Formula & Symmetry & Theory & Electronic heat capacity coefficient γ [mJ/(mol K²)] \\
\hline
Hf$_2$ZrMo$_3$N$_6$ & P$\bar{6}$2m & PBEsol+DMFT & 8.23 \\